formula  symmetry  system  functional  strain energy [meV per atom]  mean in-plane normal stress in the tension-positive convention [GPa]
ordered AlP0.5Sb0.5  P3m1  (0001)-plane biaxial strain: +3%  DFT-PBEsol  18.55  3.877